DFT results

Crystal & Space group & Method & K_0 [GPa] \\
\hline
AcThPO2 & P3m1 & DFT (r2SCAN) & 117 \\
RhVTe4 & Cm & r2SCAN+rVV10 & 41 \\
Fe3AuN & Pm-3m & DFT (r2SCAN) & 200 \\
Ba3ScSn2O9 & P-3m1 & MACE-MPA-0 (machine-learned potential) & 127 \\